DFT results

GW (G0W0@r²SCAN) run on alpha-FeP4 finished: calculated Eg = 1.28 eV [observed: band gap 0.32 eV (monoclinic, 300 K, thermal gap, twice the resistivity activation energy, resistivity vs temperature)]
r²SCAN shifted to the HSE06 gap run on MgInTiS4 in Imma finished: index of refraction for a-polarized light (589 nm) = 2.74, index of refraction along b at a wavelength of 589 nm = 2.76, refractive index n in the crystallographic c direction at λ = 589 nm = 3.18